Calculated properties

Calculations on Na3TbEr2Te6 (space group C2/m) with HSE (remark: 4f levels left out) yield a calculated Eg^dir of 2.48 eV, a bandgap calculated with spin–orbit coupling (SOC) of 1.48 eV and a calculated Eg^dir (with SOC) of 2.34 eV.

Calculations on Ba₇H₁₂At₂ (space group P-6) with r2SCAN shifted to the HSE06 gap yield a refractive index n (λ → ∞) of 2.04, a high-frequency dielectric constant of 4.16, a n(589 nm) of 2.12, a Δn (long-wavelength limit) of 0.013, a birefringence at 589 nm of 0.022 and an Abbe value of 17.

Calculations on IrSn2 on SiGe(001) with r²SCAN yield an interfacial energy γ of 0.70 J m⁻².

Calculations on F-43m SiGe(110)/Fm-3m CaS(100) with r2SCAN+rVV10 with HSE06 band edges yield an Ev(film) - Ev(substrate) of 2.40 eV and an Ec(film) - Ec(substrate) of 0.0167 eV.

Calculations on p-type transport in YBaS₂F (space group P4/mmm) with HSE06 with spin–orbit coupling yield a Seebeck coefficient (1e+18 cm⁻³ doping, 300 K) of 460 μV/K, a Seebeck coefficient (1e+19 cm⁻³ doping, 300 K) of 267 μV/K, a Seebeck coefficient (1e+20 cm⁻³ doping, 300 K) of 106 μV/K and a Seebeck coefficient (1e+21 cm⁻³ doping, 300 K) of 45 μV/K.

With r²SCAN, we obtain for KSrNb2O6F (space group Ima2) a total magnetic moment per atom of 0.00 μ_B/atom.

With r²SCAN, we obtain for WTi₃C₄ (space group R-3m) a stiffness coefficient c11 of 586 GPa, a stiffness coefficient c12 of 138 GPa, a stiffness coefficient c13 of 158 GPa, a stiffness coefficient c33 of 553 GPa, a stiffness coefficient c44 of 220 GPa and a stiffness coefficient c14 of -19.4 GPa.

With GGA-PBEsol, we obtain for the Ni₄Cr (110) surface (space group I4/m) (3.9 Å film) a mean density of states in a window of roughly ±0.2 eV centred on EF of 1.882 states/eV per atom.

With GGA-PBEsol, we obtain for Pb₅SSe₂Te₂ (space group Immm) an elastic Debye temperature θD of 184.9 K.

With r²SCAN, we obtain for Zn₅CuPt₄ (space group P4/mmm) a ⟨ε2^inter⟩ (800–2500 nm) of 27.

Calculations on Na₂FeH₂P₂O₆ (space group Pnma) with r2SCAN+U (remark: has imaginary modes; without LO-TO splitting) yield a highest Γ-point phonon frequency of 2495 cm^-1.

Calculations on substitutional Sn on the Ta site in B-Ta₂O₅ with HSE yield an acceptor ionization energy (0/−) of 0.93 eV and an acceptor level (0/−) below Ec of 3.77 eV.

With r2SCAN+D3(BJ), we obtain for a neutral O vacancy (site 1 of 4) in HfTiGe2O8 (space group Imm2) (24-atom cell, from the pure elements) a defect formation enthalpy ΔHf of 5.04 eV.

Calculations on chalcopyrite AlAgTe₂ (+1.6% uniaxial strain along [110], other dimensions held) with GGA-PBEsol (remark: doubtful) yield a static dielectric constant of 11.0.

Calculations on K3Ca2Ni4Fe2O16 (space group P-3m1) with r²SCAN (remark: the magnetic order is undecided) yield a total magnetic moment per atom of 0.24 μ_B/atom.

Calculations on TaVMo2 (space group Pmma) with r²SCAN yield a N(EF) including spin-orbit coupling of 0.65 per eV per atom.

With HSE06+D3, we obtain for C₁₄H₈Se₂ (space group Pbca) (at 4 GPa) a maximum first-shell Se–neighbour separation r_max of 1.870 angstrom and a (V − V0)/V0 of -19.46 %.

With r2SCAN and HSE06, we obtain for CrBaTeO₆ (space group C2) a maximum longitudinal piezoelectric coefficient e33* of 0.57 C m⁻², a max. longitudinal piezo coefficient d of 14.5 pC/N, a maximum shear piezoelectric coefficient d of 35.8 pC/N, a magnitude of the hydrostatic piezoelectric coefficient dh of 2.0 pC/N, a longitudinal piezoelectric g constant maximised over direction of 108 mV m/N and a largest squared electromechanical coupling coefficient for thickness vibration of 1.5 %.

With r2SCAN+rVV10, we obtain for Ag₂CsCl₃ (space group Immm) a minimum silver–chlorine bond distance d_min of 2.56 angstrom and a minimum cesium–chlorine bond distance d_min of 3.53 angstrom.

Calculations on RuCrAcO₆ (space group C2) with r2SCAN+U yield an absolute local spin moment on Cr including SOC of 1.75 μB and an absolute local spin moment on Ru including SOC of 1.49 μB.

Calculations on CeNaKF₆ (space group P-3) with r²SCAN yield an energy above the convex hull of 0.0 meV per atom, a cohesive energy of 4.87 eV/atom and a crystallographic density Dx of 4.08 g/cm3.

With HSE12s, we obtain for the HfAs (001) surface (space group Cmcm) (10.9 Å film) a calculated bandgap energy of 0.00 eV.

With r2SCAN+rVV10, we obtain for C4H8Br2N4Zn (space group P21/c) an energy above the convex hull of 197 meV per atom, a cohesive energy of 4.10 eV/atom and a crystallographic density Dx of 2.39 g/cm3.

With r2SCAN+rVV10, we obtain for KBBr₄ (space group Pmn2₁) an energy above the convex hull of 15 meV per atom, a cohesive energy of 3.24 eV/atom and a crystallographic density Dx of 3.36 g/cm3.